Task: estimate the GGA-PBEsol result for tetragonal GaIn2Zr3 (space group P4/mmm, tetragonal).
Answer: compression modulus 108 GPa

Q: What does r²SCAN give for rhombohedral Cu2Ni3Ge2 (space group R-3m, rhombohedral)?
A: The volume per atom is 12.1 A^3/atom.

Q: What does r²SCAN give for AlSi2ON3 (space group P21/m)?
A: The G-modulus is 96 GPa and the Young's modulus E is 251 GPa.
Experiment gives AlSi2ON3 (β, P63/m) a Young's modulus of 230 GPa (ceramic).

Task: estimate the EAM (force field) result for Co4AgNiAl2 (space group Cmmm).
Answer: lowest zone-centre optic mode frequency (negative when imaginary) 74.27 cm-1

Task: estimate the r²SCAN result for orthorhombic Zr2HfC2 (space group Immm, orthorhombic).
Answer: compression modulus 172 GPa

Q: What does G0W0@r²SCAN give for tetragonal Ag3PdH (space group P4/mmm, tetragonal)?
A: The G0W0 quasiparticle lifetime of electrons 2 eV above the Fermi level is 12.3 fs, the single-shot GW inelastic MFP of excited electrons at 2 eV is 14.7 nm, the single-shot GW inelastic MFP of excited electrons at 5 eV is 2.8 nm, the τh at 2 eV (G₀W₀) is 13.0 fs and the hole IMFP at 2 eV (G0W0) is 3.7 nm.

Q: What does r²SCAN give for tetragonal AlZnPtNi (space group P4mm, tetragonal)?
A: The E_f is -0.65 eV per atom.

Task: estimate the r²SCAN+rVV10 result for monoclinic HgMgSe2 (space group Cm, monoclinic).
Answer: compression modulus 51 GPa

Task: estimate the GGA-PBEsol result for cubic VBaO3 (-3% uniaxial strain parallel to [111]).
Answer: N(E) within ~0.2 eV of EF 0.331 states/eV per atom, electron spin polarization in an energy window around EF 10.09 %, total energy per atom referenced to zero strain 11.85 meV per atom and axial stress under uniaxial loading (tensile positive) -10.48 GPa

Q: What does HSE give for nickel in an interstitial position (Ni_i) in amorphous Al2O3 (mean of the individual site values) (remark: this method missed its lab check; a learned potential made the glass)?
A: The E_vert(0→+1) referenced to the valence band maximum is 2.52 eV and the vertical charge transition level below the CBM, charge 0 to +1 is 2.94 eV.

Q: What does r²SCAN give for cubic W7Ti (space group Im-3m, cubic)?
A: The energy below which phonons contribute half of the electrical resistivity at 77 K is 19 meV.

Task: estimate the r²SCAN result for triclinic Ni8CuF24 (space group P1, triclinic).
Answer: energy relative to competing phases 35 meV per atom, energy of cohesion 3.85 eV per atom and Fermi-level density of states 0.09 per eV per atom

Q: What does GGA-PBEsol give for gold at the zinc position (Au_Zn) in monoclinic WZnO4 (1-in-4 replacement)?
A: The theoretical maximum bandgap in the neighbourhood of the Fermi energy is 1.099 eV and the theoretical highest occupied to lowest unoccupied eigenvalue gap is 0.000 eV.

Q: What does GGA-PBEsol give for orthorhombic Pt3Au2La (space group Cmmm, orthorhombic)?
A: The bulk resistivity at room temperature is 27.7 micro-ohm cm.

Task: estimate the r²SCAN+rVV10 result for hexagonal Eu2IBr3 (space group P6_3mc, hexagonal).
Answer: average electron effective mass 0.72 m_e

Task: estimate the r²SCAN+rVV10 result for P63/mmc MnAs(10-10) on P-4m2 Ga2AsP(100) [zincblende (110)] (remark: this method failed a lab check: work of separation).
Answer: W_sep 1.54 J/m²

Task: estimate the HSE12s result for tetragonal TlNa2PSe4 (space group I-42m, tetragonal) (P = 2 GPa).
Answer: lowest zone-centre optic mode frequency (negative when imaginary) 20.22 cm-1

Q: What does r²SCAN give for orthorhombic CuNi2B (space group Cmcm, orthorhombic)?
A: The G-modulus is 71 GPa and the Young's modulus E is 192 GPa.

Q: What does r²SCAN+rVV10 shifted to the HSE06 gap give for hexagonal SnAuLa3Se7 (space group P6_3, hexagonal)?
A: The zero-frequency electronic refractive index is 2.85, the electronic contribution to the dielectric constant is 8.13, the real refractive index (589 nm) is 3.18, the long-wavelength birefringence is 0.078, the birefringence at 589 nm is 0.091 and the photon energy hν at the 1 per micron onset of direct absorption is 2.48 eV.

Task: estimate the r²SCAN result for monoclinic InCu2Se2S (space group Cc, monoclinic).
Answer: plasma frequency 2.60 eV, rms band velocity at the Fermi level 3.44 ×10⁵ m/s, ρ0 × λ 26.9 ×10⁻¹⁶ Ω m², ħω_p,min 2.20 eV, maximum plasma frequency 3.05 eV and resistivity scaling figure of merit ρλ for the best axis 19.9 ×10⁻¹⁶ Ω m²

Task: estimate the r²SCAN result for Pt2Au3Zn4 (space group C2/m).
Answer: volume per atom 15.2 A^3/atom

Task: estimate the r²SCAN result for trigonal GaMgAgF6 (space group P-31c, trigonal).
Answer: EFG Vzz (Ag) -1.45 ×10²¹ V/m², asymmetry parameter of the electric field gradient at Ag 0.00, EFG Vzz (Mg) 0.64 ×10²¹ V/m², asymmetry parameter of the electric field gradient at Mg 0.00, magnitude of the Mg quadrupole coupling constant 3.06 MHz and highest NQR transition frequency for Mg 0.919 MHz

Task: estimate the r²SCAN shifted to the HSE06 gap result for Tl2SrSnO6 (space group R3).
Answer: zero-frequency electronic refractive index 2.24, electronic contribution to the dielectric constant 5.02, real refractive index (589 nm) 2.56, long-wavelength birefringence 0.061, birefringence at 589 nm 0.094 and photon energy hν at the 1 per micron onset of direct absorption 2.06 eV

Task: estimate the r²SCAN + SOC result for C12H20O2 (space group P21).
Answer: valence-band spin-splitting energy 0.00 meV and conduction-electron spin splitting 0.00 meV